{"compound": "DyFeGe₂O₇", "space_group": "C2/m", "method": "r2SCAN+U", "remark": "4f levels left out; 4f moments left out", "gap slope with pressure [meV/GPa]": -4.9, "computed gap slope with log volume [eV]": 0.51, "computed least direct gap slope with log volume [eV]": 0.31, "log moment slope with log volume": 0.04, "hydrostatic bulk modulus [GPa]": 105}
{"compound": "NaZnAsO₄", "space_group": "P6₃", "method": "r2SCAN meta-GGA", "gap slope with pressure [meV/GPa]": 20.1, "computed gap slope with log volume [eV]": -0.81, "computed least direct gap slope with log volume [eV]": -0.81, "hydrostatic bulk modulus [GPa]": 40.3}
{"compound": "trirutile LiFe₂F₆", "space_group": "P4₂nm", "method": "r2SCAN+U", "gap slope with pressure [meV/GPa]": -16.8, "computed gap slope with log volume [eV]": 1.33, "computed least direct gap slope with log volume [eV]": 1.17, "log moment slope with log volume": 0.04, "hydrostatic bulk modulus [GPa]": 79.6}
{"compound": "La2MgTiO6", "space_group": "P21/c", "method": "r2SCAN meta-GGA", "gap slope with pressure [meV/GPa]": 7.1, "computed gap slope with log volume [eV]": -1.12, "computed least direct gap slope with log volume [eV]": -1.12, "hydrostatic bulk modulus [GPa]": 157}
{"compound": "CsNiBr₃", "space_group": "P6₃/mmc", "method": "r2SCAN+U+rVV10", "gap slope with pressure [meV/GPa]": -41.6, "computed gap slope with log volume [eV]": 0.83, "computed least direct gap slope with log volume [eV]": 0.67, "log moment slope with log volume": 0.05, "hydrostatic bulk modulus [GPa]": 19.9}
{"compound": "BaSrMgSi₂O₇", "space_group": "P2₁", "method": "r2SCAN meta-GGA", "gap slope with pressure [meV/GPa]": 57.2, "computed gap slope with log volume [eV]": -5.25, "computed least direct gap slope with log volume [eV]": -5.09, "hydrostatic bulk modulus [GPa]": 91.8}
{"compound": "lambda-NdBO₃", "method": "r2SCAN meta-GGA", "remark": "4f levels left out", "gap slope with pressure [meV/GPa]": 22.4, "computed gap slope with log volume [eV]": -2.69, "computed least direct gap slope with log volume [eV]": -2.69, "hydrostatic bulk modulus [GPa]": 120}
{"compound": "elpasolite Cs₂NaInF₆", "method": "r2SCAN meta-GGA", "gap slope with pressure [meV/GPa]": 83.6, "computed gap slope with log volume [eV]": -3.39, "computed least direct gap slope with log volume [eV]": -4.16, "hydrostatic bulk modulus [GPa]": 40.6}
{"compound": "Sr₄SnSe₅", "space_group": "I4", "method": "r2SCAN+rVV10", "gap slope with pressure [meV/GPa]": -112, "computed gap slope with log volume [eV]": 5.04, "computed least direct gap slope with log volume [eV]": 3.87, "hydrostatic bulk modulus [GPa]": 44.9}
{"compound": "TeO₂", "space_group": "Ima2", "method": "r2SCAN meta-GGA", "gap slope with pressure [meV/GPa]": -54.4, "computed gap slope with log volume [eV]": 1.57, "computed least direct gap slope with log volume [eV]": 1.49, "hydrostatic bulk modulus [GPa]": 28.9, "experiment": "TeO2 (tetragonal, P41212): bulk modulus 44.92 GPa (293 K, adiabatic, Hill average from single-crystal constants, ultrasonic pulse)"}
{"compound": "AgCoPO₄", "space_group": "I4̄", "method": "r2SCAN+U", "gap slope with pressure [meV/GPa]": 6.1, "computed gap slope with log volume [eV]": -0.47, "computed least direct gap slope with log volume [eV]": 0.83, "log moment slope with log volume": 0.03, "hydrostatic bulk modulus [GPa]": 77.4}
{"compound": "Na3InCl6", "space_group": "P-31c", "method": "r2SCAN+rVV10", "gap slope with pressure [meV/GPa]": 73.6, "computed gap slope with log volume [eV]": -1.69, "computed least direct gap slope with log volume [eV]": -1.30, "hydrostatic bulk modulus [GPa]": 23.0}
{"compound": "pyrochlore Bi₂Sn₂O₇", "method": "r2SCAN meta-GGA", "gap slope with pressure [meV/GPa]": 5.9, "computed gap slope with log volume [eV]": -1.03, "computed least direct gap slope with log volume [eV]": -2.00, "hydrostatic bulk modulus [GPa]": 176}
{"compound": "Ba₂VSe₄", "space_group": "P2₁/m", "method": "r2SCAN+rVV10", "gap slope with pressure [meV/GPa]": -20.6, "computed gap slope with log volume [eV]": 0.58, "computed least direct gap slope with log volume [eV]": 0.82, "log moment slope with log volume": 0.06, "hydrostatic bulk modulus [GPa]": 28.2}
{"compound": "Ta₂MoO₆", "space_group": "P4₂/mnm", "method": "r2SCAN+U", "gap slope with pressure [meV/GPa]": -0.7, "computed gap slope with log volume [eV]": 0.17, "computed least direct gap slope with log volume [eV]": -0.50, "log moment slope with log volume": 0.21, "hydrostatic bulk modulus [GPa]": 227}
{"compound": "RbYTe₂", "space_group": "P6₃/mmc", "method": "r2SCAN+rVV10", "gap slope with pressure [meV/GPa]": -74.7, "computed gap slope with log volume [eV]": 2.36, "computed least direct gap slope with log volume [eV]": 0.19, "hydrostatic bulk modulus [GPa]": 31.6}
{"compound": "Li₄Sr₃Si₂N₆", "space_group": "C2/m", "method": "r2SCAN meta-GGA", "gap slope with pressure [meV/GPa]": 9.2, "computed gap slope with log volume [eV]": -0.90, "computed least direct gap slope with log volume [eV]": -0.97, "hydrostatic bulk modulus [GPa]": 97.4}
{"compound": "ZnTiF₆", "space_group": "Fm3̄m", "method": "r2SCAN meta-GGA", "gap slope with pressure [meV/GPa]": -32.2, "computed gap slope with log volume [eV]": 3.09, "computed least direct gap slope with log volume [eV]": 3.10, "hydrostatic bulk modulus [GPa]": 96.0}
{"compound": "Sr₂ScMoO₆", "space_group": "P2₁/c", "method": "r2SCAN+U", "gap slope with pressure [meV/GPa]": -4.7, "computed gap slope with log volume [eV]": 0.75, "log moment slope with log volume": 0.39, "hydrostatic bulk modulus [GPa]": 160}
{"compound": "K₃SmSi₂O₇", "space_group": "P6₃/mcm", "method": "r2SCAN meta-GGA", "remark": "4f levels left out", "gap slope with pressure [meV/GPa]": 26.1, "computed gap slope with log volume [eV]": -2.41, "computed least direct gap slope with log volume [eV]": -2.41, "hydrostatic bulk modulus [GPa]": 92.4}
{"compound": "La₂YScS₆", "space_group": "P2₁/c", "method": "r2SCAN meta-GGA", "gap slope with pressure [meV/GPa]": -12.5, "computed gap slope with log volume [eV]": 0.91, "computed least direct gap slope with log volume [eV]": 0.91, "hydrostatic bulk modulus [GPa]": 72.6}
{"compound": "Cd₅SeS₄", "space_group": "R3m", "method": "r2SCAN+rVV10", "gap slope with pressure [meV/GPa]": 33.2, "computed gap slope with log volume [eV]": -2.03, "computed least direct gap slope with log volume [eV]": -2.03, "hydrostatic bulk modulus [GPa]": 61.0}
{"compound": "LiSr₄B₃N₆", "space_group": "Im3̄m", "method": "r2SCAN meta-GGA", "gap slope with pressure [meV/GPa]": 36.1, "computed gap slope with log volume [eV]": -2.87, "computed least direct gap slope with log volume [eV]": -4.71, "hydrostatic bulk modulus [GPa]": 79.4}
{"compound": "BaFe₂(P₂O₇)F₂", "space_group": "Pmmn", "method": "r2SCAN+U", "gap slope with pressure [meV/GPa]": 1.8, "computed gap slope with log volume [eV]": -0.15, "computed least direct gap slope with log volume [eV]": -0.16, "log moment slope with log volume": 0.00, "hydrostatic bulk modulus [GPa]": 82.1}
{"compound": "LiInMo₃O₈", "space_group": "P3m1", "method": "r2SCAN+U", "gap slope with pressure [meV/GPa]": 1.2, "computed gap slope with log volume [eV]": -0.21, "computed least direct gap slope with log volume [eV]": -0.26, "hydrostatic bulk modulus [GPa]": 186}
{"compound": "glaserite-type Na₃Fe(PO₄)₂", "method": "r2SCAN+U", "gap slope with pressure [meV/GPa]": 23.3, "computed gap slope with log volume [eV]": -1.91, "computed least direct gap slope with log volume [eV]": -1.90, "log moment slope with log volume": 0.01, "hydrostatic bulk modulus [GPa]": 82.2}
{"compound": "KNa₂Ni₂O₄", "space_group": "P2₁/c", "method": "r2SCAN+U", "gap slope with pressure [meV/GPa]": -13.8, "computed gap slope with log volume [eV]": 0.77, "computed least direct gap slope with log volume [eV]": 0.80, "log moment slope with log volume": 0.73, "hydrostatic bulk modulus [GPa]": 55.7}
{"compound": "SrLaMnSnO₆", "space_group": "P1", "method": "r2SCAN+U", "gap slope with pressure [meV/GPa]": -25.4, "computed gap slope with log volume [eV]": 3.77, "computed least direct gap slope with log volume [eV]": 2.76, "log moment slope with log volume": 0.22, "hydrostatic bulk modulus [GPa]": 149}
{"compound": "Y2Mo3O12", "space_group": "C2/c", "method": "r2SCAN meta-GGA", "gap slope with pressure [meV/GPa]": 28.6, "computed gap slope with log volume [eV]": -2.22, "computed least direct gap slope with log volume [eV]": -1.90, "hydrostatic bulk modulus [GPa]": 77.6}
{"compound": "C-type VP₃O₉", "space_group": "Cc", "method": "r2SCAN+U", "gap slope with pressure [meV/GPa]": -8.0, "computed gap slope with log volume [eV]": 0.45, "computed least direct gap slope with log volume [eV]": 0.45, "log moment slope with log volume": 0.01, "hydrostatic bulk modulus [GPa]": 55.6}
{"compound": "AgF₃", "space_group": "P6₁22", "method": "r2SCAN meta-GGA", "gap slope with pressure [meV/GPa]": -94.4, "computed gap slope with log volume [eV]": 3.37, "computed least direct gap slope with log volume [eV]": 2.95, "hydrostatic bulk modulus [GPa]": 35.7}
{"compound": "Na₂S₅", "space_group": "Pnma", "method": "r2SCAN meta-GGA", "gap slope with pressure [meV/GPa]": -23.6, "computed gap slope with log volume [eV]": 0.46, "computed least direct gap slope with log volume [eV]": 0.41, "hydrostatic bulk modulus [GPa]": 19.7}